First-principles data

Calculations on MoHf2C3 (P3m1) with WC yield a volume of the conventional unit cell (Z = 1) of 87.15 Å³ and a volume per atom of 14.53 Å³.
With r2SCAN+rVV10, we obtain for NbCu2KS4 (Ama2) a volume of the conventional unit cell of 729.0 Å³, a number of formula units Z of 4 and a volume per atom of 22.78 Å³.
With DFT (PBE), we obtain for SnSiGe2 (I-42d) a volume of the conventional unit cell of 408.9 Å³, a number of formula units Z of 4 and a volume per atom of 25.55 Å³.
Calculations on Ti3Zr3CN2 (P31m) with PET-OMat-S (machine-learned potential) yield a volume of the conventional unit cell (9 atoms) of 133.1 Å³.
Calculations on Zn16Sn15TeO48 (R3) with r2SCANh yield a volume of the conventional unit cell (hexagonal axes, 240 atoms) of 2700 Å³.
With hybrid DFT (HSE06), we obtain for V2FeS4 (C2/m) (remark: doubtful: the cell isn't fully relaxed) a volume of the conventional unit cell (Z = 2) of 240.4 Å³.
Calculations on PtGeS2Se (C2/m) with r2SCAN+rVV10 yield a volume of the conventional unit cell (Z = 4) of 452.3 Å³.
With MACE-MPA-0 (machine-learned potential), we obtain for Li5PO (F-43m) a volume of the conventional unit cell (28 atoms) of 425.4 Å³.
With PET-OMat-S (machine-learned potential), we obtain for GeSi2N4 (P2_1/m) a volume of the conventional unit cell (Z = 2) of 158.0 Å³.
With hybrid DFT (HSE06), we obtain for GaLa3O6 (Cmc2_1) a volume of the conventional unit cell of 629.2 Å³ and a number of atoms in the cell of 40.
With PET-MAD-S 1.6 (machine-learned potential), we obtain for PtRu (P-6m2) a volume of the conventional unit cell (Z = 1) of 28.74 Å³ and a volume per atom of 14.37 Å³.
With optPBE-vdW, we obtain for In5AgCa (P4/mmm) a volume of the conventional unit cell of 185.3 Å³, a number of formula units Z of 1 and a volume per atom of 26.47 Å³.